r²SCAN+U predicts that AlWO4 (No. 113) has a volume of the conventional unit cell (Z = 4) of 239.5 Å³ and a volume per atom of 9.980 Å³.

r²SCAN+rVV10 predicts that Ba6BiTe2I3 (C2/m) has a unit-cell volume of 1040 Å³ and a number of atoms in the cell of 24.

RPBE predicts that WC-type NbN (No. 187) has a volume of the unit cell of 22.19 Å³ and a number of atoms in the cell of 2.

hybrid DFT (HSE06) gives HfNb3C2P2 (No. 156) a volume of the conventional unit cell (8 atoms) of 110.0 Å³.

r²SCAN+U predicts that Sr2CoGaO5 (No. 36) has a cell volume V (Z = 4) of 468.0 Å³.

hybrid DFT (HSE06) predicts that BaCa3Zn2 (No. 99) has a volume of the unit cell of 206.0 Å³ and a number of atoms in the cell of 6.

PET-MAD-S 1.6 (machine-learned potential) predicts that Ta3TiC4 (No. 221) has a unit cell volume of 87.06 Å³ and a number of formula units Z of 1.

DFT (PBEsol) gives Hf2TiAl3C2 (No. 156) a cell volume (8 atoms) of 117.4 Å³.

MACE-MPA-0 (machine-learned potential) gives Hg2Pb2SSe3 (No. 156) a cell volume V of 277.8 Å³ and a number of formula units Z of 1.

r²SCAN+rVV10 gives KAuS2 (P4/mbm) a cell volume of 191.9 Å³ and a number of formula units Z of 2.

PET-OMat-S (machine-learned potential) predicts that MgHgSe2 (No. 156) has a cell volume of 115.3 Å³ and a number of formula units Z of 1.

DFT (r2SCAN) predicts that Ta2V3Cu (No. 194) has a conventional cell volume of 174.6 Å³ and a number of formula units Z of 2.

DFT (r2SCAN) gives Ta3W6Mo (No. 11) a cell volume of 327.8 Å³ and a number of formula units Z of 2.

rev-vdW-DF2 predicts that CdSnO2 (No. 99) has a unit cell volume (Z = 1) of 69.66 Å³ and a volume per atom of 17.42 Å³.

r²SCAN+rVV10 predicts that AgSbTe (No. 12) has a unit cell volume (Z = 4) of 366.4 Å³.

SevenNet-l3i5+D3(BJ) (machine-learned potential) gives Na6OS2 (No. 164) a unit cell volume of 160.8 Å³ and a number of atoms in the cell of 9.

PET-OMAD-S (machine-learned potential) gives SiGa (No. 119) a volume of the conventional unit cell of 66.27 Å³, a number of atoms in the cell of 4 and a volume per atom of 16.57 Å³.

PET-OMat-S (machine-learned potential) predicts that Sc5FeN6 (No. 164) has a cell volume (12 atoms) of 129.5 Å³.

DFT (PBE) predicts that CdTe (No. 223) has a unit-cell volume (Z = 6) of 541.2 Å³.

MACE-MPA-0+D3(BJ) (machine-learned potential) gives SrCaZn2Cl8 (No. 82) a cell volume of 585.6 Å³ and a number of formula units Z of 2.

DFT (PBEsol) gives PbSn3SeS3 (No. 38) a volume of the unit cell (16 atoms) of 398.9 Å³ and a volume per atom of 24.93 Å³.

DFT (r2SCAN) predicts that CaTiO3 (No. 148) has a conventional cell volume (hexagonal axes, 30 atoms) of 363.0 Å³.

DFT (PBE) predicts that Zr2Ir3Pt3B2 (No. 99) has a volume of the conventional unit cell (Z = 1) of 151.0 Å³ and a volume per atom of 15.10 Å³.

rVV10 predicts that CuCrO2 (R-3m) has a cell volume (hexagonal axes, Z = 3) of 134.2 Å³.

PET-OMAD-S (machine-learned potential) predicts that C16 Zr2Ni (I4/mcm) has a cell volume of 212.1 Å³ and a number of formula units Z of 4.

DFT (PBEsol) predicts that Mg6PtAg2 (No. 164) has a unit cell volume (Z = 1) of 165.4 Å³ and a volume per atom of 18.38 Å³.

DFT (PBE) predicts that Ca7YIr2 (Cm) has a unit cell volume of 667.8 Å³ and a number of atoms in the cell of 20.

DFT (r2SCAN) gives HfVB4 (No. 191) a cell volume V of 52.92 Å³ and a number of formula units Z of 1.

DFT (r2SCAN) predicts that rock-salt PbSe (No. 225) has a volume of the conventional unit cell of 235.8 Å³ and a number of atoms in the cell of 8.

DFT (r2SCAN) gives PbHgS2 (No. 156) a volume of the unit cell (4 atoms) of 107.7 Å³ and a volume per atom of 26.92 Å³.

r²SCAN+D4 predicts that pyrite-type NiS2 (Pa-3) has a volume of the unit cell of 182.0 Å³, a number of atoms in the cell of 12 and a volume per atom of 15.17 Å³.

DFT (r2SCAN) predicts that Ca3B7C11 (No. 38) has a cell volume V (42 atoms) of 485.5 Å³.